Simulation summary

1T-titanium ditelluride (P-3m1, No. 164)
functional: r2SCAN+rVV10
total magnetic moment per formula unit: 0.00 μB